Calculated properties

C11H11NO2 in P2_1/m, monoclinic was studied in r2SCAN+rVV10, where its energy above hull equals 237 meV/atom, its cohesive energy equals 4.97 eV/atom and its density equals 1.41 g/cm³.

Within r2SCAN, RuGaSbO6 in P4_2nm, tetragonal is found to have a rms displacement along one axis at 298 K (Ga) of 0.058 Å, a rms displacement along one axis at 298 K (Ru) of 0.047 Å, a rms displacement along one axis at 298 K (Sb) of 0.049 Å and a rms displacement along one axis at 298 K (O) of 0.068 Å.

Ga4P2AsSb in I-42m, tetragonal was studied in PET-OMAD-S (machine-learned potential), where its elastic constant C44 equals 50.43 GPa, its Poisson's ratio (Hill average) equals 0.252, its Vickers hardness (empirical estimate) equals 5.934 GPa, its longitudinal speed of sound in a polycrystal equals 4.902 km/s, its transverse speed of sound in a polycrystal equals 2.823 km/s and its elastic Debye temperature equals 330.0 K.

Within HSE06, Ru2Ni2Cu3 in R3m is found to have a calculated band gap of 0.00 eV.

Within r2SCAN+U, CrInMgO4 in P4_122, tetragonal is found to have a mean electron effective mass of 0.41 electron masses.

Within r2SCAN+U+rVV10, KLiFe2Br8 in P-3 is found to have an energy above hull of 21 meV/atom and a density of 3.71 g/cm³.

Zn2HgCdTe4 in Cm, monoclinic was studied in r2SCAN, where its hole mass (harmonic mean over directions) equals 0.203 m_e.

Within r2SCAN, Mn at infinite dilution in rutile-type IrO2 (remark: it replaces Ir) is found to have a heat of solution at saturation of 0.33 eV, a change of volume of -4.1 Å³ per solute atom and a solute moment of 2.5 μB.

Sc5O6 in C2/m, monoclinic was studied in r2SCAN, where its elastic constant (C44) equals 118 GPa, its elastic constant (C55) equals 120 GPa, its elastic constant (C66) equals 106 GPa, its elastic constant (C15) equals -16.2 GPa, its elastic constant (C25) equals 21.7 GPa and its elastic constant (C35) equals 1.0 GPa.

Within r2SCAN+rVV10, non-crystalline Si78H16N6 (2.285 g/cc) (remark: a learned potential made the glass) is found to have a Young's modulus of 102.173 GPa, a mean bond length of 2.283 Å, a formation energy of 0.134 eV/atom and a pressure of 1.903 GPa.

YDy2SmN4 in P2/m, monoclinic was studied in r2SCAN, where its formation energy equals -1.91 eV per atom.

Al3Te4 in R-3m, rhombohedral was studied in r2SCAN+rVV10, where its states at the Fermi level per eV per atom of its element (Al 3p) equals 0.13, its states at the Fermi level per eV per atom of its element (Te 5s) equals 0.010 and its states at the Fermi level per eV per atom of its element (Te 5p) equals 0.095.

Ni2CuGe4O12 in P-1, triclinic was studied in r2SCAN+U, where its largest spin moment within a sphere equals 1.43 μB.

Within r2SCAN, Ca2Sb2O7 in Imma is found to have a percent change of axes for 1 percent of volume (a) of 0.29, a percent change of axes for 1 percent of volume (b) of 0.32 and a percent change of axes for 1 percent of volume (c) of 0.39.

The (001) surface plane of Cu2BaF8 in C2, monoclinic (outermost layer F, subsurface F) was studied in r2SCAN, where its surface energy equals 0.32 J/m².

Within r2SCAN, CoYLa2Sr in P4/mmm, tetragonal is found to have a mean interband ε2 from 800 to 2500 nm of 34.